Simulation summary

half-Heusler BiPdSc (for T = 600 K) was studied in r2SCAN, where its median free path ℓ of the phonons that carry heat equals 36 nm, its median group velocity of heat-carrying phonons equals 2.0 km s⁻¹ and its median τ of heat-carrying phonons equals 16 ps. Cmcm ZrSi2(010) on Fm-3m NaCl(100) was studied in r2SCAN+rVV10, where its minimum distance across the interface d$_{min}$ equals 2.80 Å.